Task: estimate the r2SCAN+rVV10 result for a (100) slab of orthorhombic K₂OsCOBr₅ (Pnma) (O termination above Br, C and OsBr₂).
Answer: magnetic moment within the atomic spheres of the uppermost Os atoms 0.43 Bohr magnetons

Task: estimate the r2SCAN+rVV10 result for a (101) slab of orthorhombic Ba₂MnS₃ (Pnma) (Mn termination above 2 S).
Answer: magnetic moment within the atomic spheres of the uppermost Mn atoms 4.09 Bohr magnetons

Q: What does r²SCAN give for a (110) slab of orthorhombic MnFe₃Al₂ (Cmmm) (a half layer of Fe termination above Al, Fe and Mn)?
A: The magnetic moment within the atomic spheres of the uppermost Fe atoms is 2.80 Bohr magnetons and the magnetic moment within the atomic spheres of the uppermost Mn atoms is 3.58 Bohr magnetons.

Q: What does r2SCAN+U give for a (110) slab of orthorhombic MgNiSnO₄ (Imma) (a half layer of Mg termination above NiSnO₄)?
A: The magnetic moment within the atomic spheres of the uppermost Ni atoms is 1.65 Bohr magnetons.

Task: estimate the r²SCAN result for a (100) slab of cubic Ru₂FeSn (Fm-3m) (a half layer of Ru termination above FeSn).
Answer: magnetic moment within the atomic spheres of the uppermost Ru atoms 1.00 Bohr magnetons and magnetic moment within the atomic spheres of the uppermost Fe atoms 3.28 Bohr magnetons

Q: What does r²SCAN give for a (111) slab of L12 Fe₃Al (Pm-3m) (Fe₃Al termination above Fe₃Al)?
A: The magnetic moment within the atomic spheres of the uppermost Fe atoms is 2.79 Bohr magnetons.

Q: What does r²SCAN give for the (111) surface of Cu2MnIn (Fm-3m) (ending in half a plane of In over Cu)?
A: The magnetic moment within the atomic spheres of the uppermost Mn atoms is 3.98 Bohr magnetons.

Q: What does r²SCAN give for a (10-10) slab of 6H-perovskite Ba₃NiIr₂O₉ (a half layer of Ba₂Ni₂ termination above O)?
A: The magnetic moment within the atomic spheres of the uppermost Ni atoms is 1.06 Bohr magnetons.

Q: What does r²SCAN give for a (10-1) slab of triclinic PdScF₆ (P-1) (F termination above 2 F)?
A: The magnetic moment within the atomic spheres of the uppermost Pd atoms is 0.57 Bohr magnetons.

Task: estimate the r2SCAN+rVV10 result for a (010) slab of monoclinic C₈H₈Br₂CoN₂S₂ (C2/c) (2 Br termination above 4 H).
Answer: magnetic moment within the atomic spheres of the uppermost Co atoms 2.37 Bohr magnetons